DFT results

HSE06 + SOC predicts that La2ZnSnS5 (space group Cmc21, #36) has an intrinsic electrical conductivity in the a direction divided by the relaxation time at 600 K of 0.00018 ×10¹⁸ per Ω m s, an intrinsic electrical conductivity in the a direction divided by the relaxation time at 900 K of 0.011 ×10¹⁸ per Ω m s, a b-axis electrical conductivity per relaxation time σ/τ of the undoped material at 600 K of 0.00010 ×10¹⁸ per Ω m s, a b-axis electrical conductivity per relaxation time σ/τ of the undoped material at 900 K of 0.0059 ×10¹⁸ per Ω m s, an intrinsic c-axis conductivity normalised by the relaxation time τ at 600 K of 0.00014 ×10¹⁸ per Ω m s and an intrinsic c-axis conductivity normalised by the relaxation time τ at 900 K of 0.0091 ×10¹⁸ per Ω m s. HSE06 + SOC gives Cu2ZrTe3 (space group C2/m) an undoped σ/τ along the least conducting axis at 300 K of 0.019 ×10¹⁸ per Ω m s, an undoped σ/τ along the least conducting axis at 600 K of 0.30 ×10¹⁸ per Ω m s and an undoped σ/τ along the least conducting axis at 900 K of 0.91 ×10¹⁸ per Ω m s. r2SCAN + SOC predicts that ζ-V2O5 (remark: The holes are so heavy that they may hop rather than move in bands, which the calculation assumes) has a σ/τ at zero doping and T = 900 K of 0.00017 ×10¹⁸ per Ω m s. r2SCAN + SOC predicts that Cu2In2SeS3 (space group C2, #5) (remark: The undoped crystal's own electrons and holes change the coefficient by 10 μV/K or more up to 10¹⁹ per cm³ at 600 K and up to 10²⁰ at 900 K, and the second set's often at heavier doping and lower temperature too. Those values, of which some even have their sign reversed, hang on the gap, and on giving electrons and holes the same relaxation time. r2SCAN usually makes a gap too narrow. HSE06 gives these bands a gap of 1.09 eV) has an electrical conductivity per relaxation time σ/τ of the undoped material in its most conductive direction at 300 K of 0.0069 ×10¹⁸ per Ω m s, an electrical conductivity per relaxation time σ/τ of the undoped material in its most conductive direction at 600 K of 0.30 ×10¹⁸ per Ω m s, an electrical conductivity per relaxation time σ/τ of the undoped material in its most conductive direction at 900 K of 1.2 ×10¹⁸ per Ω m s, an undoped σ/τ along the second-best conducting axis at 300 K of 0.0068 ×10¹⁸ per Ω m s, an undoped σ/τ along the second-best conducting axis at 600 K of 0.30 ×10¹⁸ per Ω m s and an undoped σ/τ along the second-best conducting axis at 900 K of 1.2 ×10¹⁸ per Ω m s. HSE06 + SOC gives TlSe-type InGaSe2 (space group I4/mcm, #140) an intrinsic electrical conductivity in the a direction divided by the relaxation time at 300 K of 0.28 ×10¹⁸ per Ω m s, an intrinsic electrical conductivity in the a direction divided by the relaxation time at 600 K of 1.6 ×10¹⁸ per Ω m s, an intrinsic electrical conductivity in the a direction divided by the relaxation time at 900 K of 3.7 ×10¹⁸ per Ω m s, an intrinsic c-axis conductivity normalised by the relaxation time τ at 300 K of 0.22 ×10¹⁸ per Ω m s, an intrinsic c-axis conductivity normalised by the relaxation time τ at 600 K of 1.5 ×10¹⁸ per Ω m s and an intrinsic c-axis conductivity normalised by the relaxation time τ at 900 K of 3.8 ×10¹⁸ per Ω m s. r2SCAN + SOC predicts that Ta2CrB2 (space group P4/mbm) (remark: The undoped crystal's own electrons and holes change the coefficient by 10 μV/K or more up to 10²¹ per cm³ at 300 K, up to 10²¹ at 600 K and up to 10²¹ at 900 K, and the second set's often at heavier doping and lower temperature too. Those values hang on the overlap, and on giving electrons and holes the same relaxation time. r2SCAN can close a real gap) has a σ/τ at zero doping and T = 300 K of 110 ×10¹⁸ per Ω m s, a σ/τ at zero doping and T = 600 K of 120 ×10¹⁸ per Ω m s and a σ/τ at zero doping and T = 900 K of 130 ×10¹⁸ per Ω m s. r2SCAN + SOC gives DyCuOSe (space group P4/nmm) a σ/τ at zero doping and T = 900 K of 0.00021 ×10¹⁸ per Ω m s. HSE06 + SOC predicts that Ge-III has a σ/τ at zero doping and T = 600 K of 0.0015 ×10¹⁸ per Ω m s and a σ/τ at zero doping and T = 900 K of 0.057 ×10¹⁸ per Ω m s. HSE06 + SOC predicts that herzenbergite (SnS) has a σ/τ at zero doping and T = 600 K of 0.0076 ×10¹⁸ per Ω m s and a σ/τ at zero doping and T = 900 K of 0.11 ×10¹⁸ per Ω m s. r2SCAN + SOC gives B1 PbS (remark: The undoped crystal's own electrons and holes change the coefficient by 10 μV/K or more up to 10¹⁸ per cm³ at 300 K, up to 10¹⁹ at 600 K and up to 10¹⁹ at 900 K, and the second set's often at heavier doping and lower temperature too. Those values hang on the gap, and on giving electrons and holes the same relaxation time. r2SCAN usually makes a gap too narrow. HSE06 gives these bands a gap of 0.29 eV) a σ/τ at zero doping and T = 300 K of 0.089 ×10¹⁸ per Ω m s, a σ/τ at zero doping and T = 600 K of 0.91 ×10¹⁸ per Ω m s and a σ/τ at zero doping and T = 900 K of 2.7 ×10¹⁸ per Ω m s. HSE06 + SOC predicts that FeSe2 (space group Pa-3, #205) has a σ/τ at zero doping and T = 900 K of 0.00086 ×10¹⁸ per Ω m s.